DFT results

Compound  Symmetry  Case  Theory  Seebeck coefficient with 10¹⁹ holes per cm³ at 900 K from the bands alone [μV/K]  Conductivity mass with 10¹⁹ holes per cm³ at 900 K [mₑ]  Complexity factor with 10¹⁹ holes per cm³ at 900 K  Peak power factor with holes at 900 K for 10 fs [μW/(cm K²)]  Peak power factor with holes at 900 K for 10 fs along the best axis [μW/(cm K²)]  Ratio of the best axis's peak power factor with holes at 900 K to the worst axis's at that doping
chalcopyrite AgGaSe2  I-42d  temperature: 900, bands: hse06, doping: 19  Boltzmann transport at a constant relaxation time (r²SCAN's bands fitted to HSE06's, with spin-orbit coupling)  484  1.00  1.7  41.8  42.8  1.1